Computed values

When monoclinic Se2 Te1 Zn3 (space group Cc, No. 9) is calculated with hybrid DFT (HSE06), the theoretical bandgap energy is 2.21 eV.

When rhombohedral Bi1 O12 Sc6 (space group R-3, No. 148) is calculated with hybrid DFT (HSE06), the theoretical bandgap energy is 0.00 eV.

When a randomly substituted solid solution of MgO<sub>0.021</sub>Te<sub>0.979</sub> (space group P6<sub>3</sub>mc, No. 186) is calculated with hybrid DFT (HSE06), the theoretical bandgap energy is 2.73 eV.

We ran PBEsol+U+SOC on orthorhombic Ag1 Cu1 Fr2 Se4 Ti1 (space group C222, No. 21) and found that its theoretical bandgap energy is 1.51 eV.